Hf₆CO in C2/m; r²SCAN; mean Bader atomic volume of hafnium: 19.4 Å³; mean Bader atomic volume of carbon: 14.8 Å³; mean Bader atomic volume of oxygen: 10.2 Å³